- Ca5MgS6 (C2/m, No. 12): SevenNet-0 (machine-learned potential) unit cell volume 538.9 Å³, number of formula units Z 2